{"compound": "FeCo6Ga3 (10-2)", "space_group": "No. 11", "system": "slab: large", "method": "RPBE", "adsorption energy of N by RPBE [eV]": -0.64, "adsorption energy of O by RPBE [eV]": -0.01, "adsorption energy of N less that of O by RPBE [eV]": -0.63}